Simulation summary

SCAN+rVV10 run on trigonal PtIr2 (space group P-3m1) finished: unit cell volume (Z = 1) = 41.85 Å³